Simulation summary

Formula & Space group & Case & Functional & Result \\
\hline
Rb2VS3 & Cmcm & - & r²SCAN+rVV10 & number of 4p electrons per rubidium atom in filled states 6.0; occupied Rb 4p band center relative to the valence band maximum -11.11 eV; number of 3d electrons per vanadium atom in filled states 3.7; occupied V 3d band center relative to the valence band maximum -2.27 eV; number of 3p electrons per sulfur atom in filled states 4.9; occupied S 3p band center relative to the valence band maximum -2.51 eV \\
InSbO4 & Cmmm & - & r2SCAN & vibrational Helmholtz free energy at 50 K 70 meV atom⁻¹; vibrational Helmholtz free energy at 100 K 69 meV atom⁻¹; vibrational Helmholtz free energy at 200 K 60 meV atom⁻¹; vibrational Helmholtz free energy at 298 K 45 meV atom⁻¹; vibrational Helmholtz free energy at 600 K -38 meV atom⁻¹; vibrational Helmholtz free energy at 1000 K -203 meV atom⁻¹ \\
YHfSbO6 & P-31c, trigonal & conduction-band electrons & r²SCAN + spin-orbit coupling & highest power factor normalised by the relaxation time at room temperature 14 ×10¹⁰ W/(m K² s); highest power factor normalised by the relaxation time at 600 K 31 ×10¹⁰ W/(m K² s); highest power factor normalised by the relaxation time at 900 K 40 ×10¹⁰ W/(m K² s) \\
Ag10In3SnSb2 & Pm, monoclinic & - & r²SCAN+D3(BJ)-ATM & D(E) averaged from about 0.4 eV below to about 0.4 eV above E_F 0.300 states/eV per atom \\